DFT results

r2SCAN gives the Sc-Ni-Pd compound Sc6Ni5Pd (space group Cmmm) a shear modulus of 47.7 GPa, an E-modulus of 126 GPa, a Poisson coefficient of 0.32, a ρ of 5.80 g cm⁻³, a bulk modulus (K) of 117 GPa and a universal anisotropy index A^U of 0.00.
r2SCAN predicts that the titanium copper antimonide Ti5CuSb3 (space group P63/mcm) has a shear modulus of 76.1 GPa, an E-modulus of 191 GPa, a Poisson coefficient of 0.25, a ρ of 7.05 g cm⁻³, a bulk modulus (K) of 129 GPa and a universal anisotropy index A^U of 0.13.